Simulation summary

| Compound | Space group | Functional | Remark | Result |
|---|---|---|---|---|
| cubic intermetallic Sr7La | Fm-3m | r²SCAN | - | conventional cell volume (32 atoms) 1748 Å³ |
| cubic intermetallic MgPtZnIn | F-43m | DFT-LDA | - | conventional cell volume 262.9 Å³; number of formula units Z 4 |
| rhombohedral Pd4TeSe7 | R3 | GGA-PBEsol | - | cell volume V (hexagonal axes) 719.0 Å³; number of formula units Z 3; volume per atom 19.97 Å³ |
| rhombohedral yttrium aluminum oxide YAl3O6 | R3 | GGA-PBEsol | - | cell volume (hexagonal axes, Z = 3) 290.2 Å³ |
| orthorhombic gallium sulfide GaS2 | Pmm2 | optB86b-vdW | - | conventional cell volume (6 atoms) 150.7 Å³; volume per atom 25.11 Å³ |
| orthorhombic In2Al2N3As | Cmm2 | MS1 | - | unit cell volume (Z = 2) 248.7 Å³ |
| orthorhombic strontium zirconium niobium oxide Sr2ZrNbO6 | Pmm2 | MACE-MPA-0 (machine-learned potential) | - | unit cell volume (10 atoms) 142.4 Å³ |
| orthorhombic intermetallic TaNiCo2Cu2 | Imm2 | GGA-PBEsol | - | unit cell volume (12 atoms) 141.2 Å³; volume per atom 11.76 Å³ |
| orthorhombic tin antimonide SnSb3 | Pmm2 | BEEF-vdW | - | cell volume V (4 atoms) 130.2 Å³ |
| cubic double perovskite Pb2CoWO6 | - | GGA-PBEsol | - | unit-cell volume 495.2 Å³; number of atoms in the cell 40; volume per atom 12.38 Å³ |
| hexagonal Au2Zn4GeSi | P-6m2 | GGA-PBEsol | - | cell volume V 133.8 Å³; number of atoms in the cell 8 |
| cubic barium aluminum niobium oxide Ba2AlNbO6 | Fm-3m | HSE | - | cell volume V 501.8 Å³; number of atoms in the cell 40 |
| CuGa3As2Te2 | P-4m2 | r2SCAN+rVV10 | - | volume of the conventional unit cell 197.0 Å³; number of atoms in the cell 8 |
| monoclinic BaZnSb2O5 | C2/c | r²SCAN | - | unit cell volume 642.6 Å³; number of atoms in the cell 36 |
| monoclinic sodium lanthanum indium telluride Na2LaInTe4 | P2/m | MACE-MPA-0 (machine-learned potential) | - | volume of the conventional unit cell (Z = 1) 265.6 Å³; volume per atom 33.20 Å³ |
| Co4Al3C2 | P4/mmm | GGA-PBE | - | unit cell volume (Z = 2) 182.2 Å³ |
| rhombohedral Ca3SeO6 | R-3 | HSE12s | - | unit cell volume (hexagonal axes, Z = 3) 360.2 Å³ |
| cubic strontium iron tungsten oxide Sr2FeWO6 | Fm-3m | GGA-PBEsol | - | volume of the unit cell (40 atoms) 490.2 Å³ |
| tetragonal tungsten selenide WSe3 | P4/ncc | GGA-PBEsol | - | unit-cell volume (16 atoms) 456.3 Å³ |
| monoclinic mercury nitride Hg5N4 | C2/m | r2SCAN+rVV10 | - | conventional cell volume 497.3 Å³; number of atoms in the cell 18 |
| trigonal Be3AlAsTe3 | P3m1 | r2SCAN+rVV10 | - | unit cell volume (8 atoms) 181.0 Å³; volume per atom 22.63 Å³ |
| trigonal gallium aluminum antimonide GaAl2Sb3 | P3m1 | GGA-PBEsol | - | conventional cell volume 174.5 Å³; number of formula units Z 1 |
| rhombohedral nickel copper fluoride NiCuF6 | R-3 | r²SCAN | doubtful | volume of the conventional unit cell (hexagonal axes) 260.2 Å³; number of atoms in the cell 24; volume per atom 10.84 Å³ |
| tetragonal ordered Mg0.75Zn0.25O | I-42m | GGA-PBEsol | - | conventional cell volume (16 atoms) 190.1 Å³; volume per atom 11.88 Å³ |